| formula | symmetry | functional | result |
|---|---|---|---|
| W2MnB2 | Cmmm | r2SCAN meta-GGA | unit cell volume (10 atoms) 108.3 Å³ |
| NiAgAl | I4mm | DFT (PBEsol) | volume of the conventional unit cell (Z = 2) 81.34 Å³; volume per atom 13.56 Å³ |